DFT results

At the AMSET without the carriers' screening of phonons (r2SCAN's bands fitted to HSE06's, with spin-orbit coupling) level, PoSe2 [P-3m1, no. 164] (temperature: 600, bands: hse06, carriers: electrons, doping: 19) shows a share of polar phonons in the pure crystal's scattering of electrons at 600 K of 91 %, a rate at which polar phonons scatter electrons in the pure crystal at 600 K of 97.4 per ps, a conductivity with 10¹⁹ electrons per cm³ at 600 K by AMSET of 176 S/cm and a Seebeck coefficient with 10¹⁹ electrons per cm³ at 600 K by AMSET of -106 μV/K.